Simulation summary

## schreibersite (triiron phosphide)
r2SCAN+D3 results
total spin moment: 6.87 μB per formula unit

## wolframite-type manganese molybdate
SCAN+rVV10 results
remark: not the ground state
total spin moment: 5.00 μB/formula unit